DFT results

rocksalt PbSe
functional: r²SCAN
unit cell volume: 235.8 Å³
number of atoms in the cell: 8

ClN15O49Zn8 (R3, no. 146)
functional: r2SCAN+rVV10
volume of the conventional unit cell (hexagonal axes, 219 atoms): 2573 Å³
volume per atom: 11.75 Å³

hafnium titanium vanadium telluride (HfTiVTe6) (P3m1, no. 156)
functional: r2SCAN+rVV10
volume of the unit cell (Z = 1): 251.6 Å³

hafnium beryllium silicide (Hf2BeSi) (Pmn21, no. 31)
functional: r²SCAN
conventional cell volume: 129.8 Å³
number of formula units Z: 2
volume per atom: 16.22 Å³